Ta4Nb3C7 (R-3m) was studied in MACE-MPA-0 (machine-learned potential), where its single-crystal elastic constant C44 equals 230.8 GPa and its Hill-averaged Poisson ratio equals 0.267.
Ce2NiB10 (Pbam) was studied in r2SCAN, where its μ0M equals 0.12 T and its spin polarization at EF equals 55 %.